{"compound": "CaYCo2Ge2", "space_group": "C2/m, no. 12", "method": "PBEsol+DMFT", "electronic specific heat coefficient [mJ/(mol K²)]": 14.694}
{"compound": "Ca2AgSn", "space_group": "Fm-3m", "method": "GGA-PBEsol", "lowest zone-centre optic mode frequency (negative when imaginary) [cm-1]": 54.61, "average linear CTE at 300 K [ppm/K]": 19.09, "Gruneisen gamma at 300 K": 1.618, "Cp at 300 K [J/(mol K)]": 100.48, "entropy at 298.15 K [J/(mol K)]": 178.88}
{"compound": "CoPd6Cu3", "space_group": "P2_1/m, no. 11", "method": "r²SCAN", "energy above the hull (EAH) [meV per atom]": 32, "E_coh [eV atom⁻¹]": 4.15, "Fermi-level density of states [per eV per atom]": 0.46, "bare linear specific-heat coefficient γb [mJ/(mol K²)]": 10.8, "crystallographic density Dx [g/cm^3]": 10.76}
{"compound": "Mn3Pd12Bi", "space_group": "P4/mmm", "method": "r²SCAN", "energy above the hull (EAH) [meV per atom]": 4, "E_coh [eV atom⁻¹]": 4.16, "Fermi-level density of states [per eV per atom]": 0.60, "bare linear specific-heat coefficient γb [mJ/(mol K²)]": 22.6, "crystallographic density Dx [g/cm^3]": 11.09, "formation energy with SOC [eV atom⁻¹]": -0.316}